DFT results

| formula | space group | method | electronic specific-heat coefficient γ [mJ/(mol K²)] |
|---|---|---|---|
| Al2TiSi2 | P-3m1 | PBEsol+DMFT | 3.430 |